Simulation summary

| Formula | Space group | Method | Result |
|---|---|---|---|
| GaIn3SSe3 | #8 | HSE06+D3(BJ) | volume of the conventional unit cell 420.4 Å³; number of formula units Z 2 |
| AgC12Hf16S8 | #10 | r²SCAN | cell volume V 568.3 Å³; number of atoms in the cell 37; volume per atom 15.36 Å³ |
| MnHg3Se4 | P-43m | LDA | volume of the unit cell (Z = 1) 212.5 Å³ |
| Nb2O5 | #11 | PBE+D3(BJ) | cell volume (14 atoms) 179.3 Å³; volume per atom 12.81 Å³ |
| InPS4 | #82 | optB86b-vdW | volume of the unit cell 289.3 Å³; number of atoms in the cell 12; volume per atom 24.11 Å³ |
| Au2Cu9Pd | #164 | r2SCAN+SOC | conventional cell volume (12 atoms) 153.1 Å³ |
| CsNaP4Pd4 | #38 | r²SCAN | conventional cell volume 447.0 Å³; number of formula units Z 2; volume per atom 22.35 Å³ |
| Ag2Ir4Ni | #8 | HSE | volume of the unit cell (14 atoms) 199.9 Å³ |
| Hf2IrPd | #139 | HSE | cell volume (8 atoms) 142.1 Å³ |
| KS2Sb | #166 | PET-MAD-S 1.6+D3(BJ) (machine-learned potential) | unit cell volume (hexagonal axes) 309.3 Å³; number of formula units Z 3; volume per atom 25.78 Å³ |
| AlBiIS4Sb | #8 | SevenNet-l3i5+D3(BJ) (machine-learned potential) | unit cell volume 392.0 Å³; number of atoms in the cell 16 |
| Ni2Ru4TiV | #65 | r²SCAN | unit cell volume 205.5 Å³; number of formula units Z 2; volume per atom 12.84 Å³ |
| CuNiW2 | #25 | SevenNet-l3i5 (machine-learned potential) | unit-cell volume (Z = 1) 55.26 Å³ |
| Pb5Se5SnTe | #156 | PET-MAD-S 1.6 (machine-learned potential) | volume of the conventional unit cell 362.0 Å³; number of formula units Z 1 |
| In15MnS16Te8 | #8 | HSEsol | unit cell volume 2479 Å³; number of atoms in the cell 80 |
| MgGeN2 | Pmc21 | HSE | unit cell volume 93.20 Å³; number of atoms in the cell 8; volume per atom 11.65 Å³ |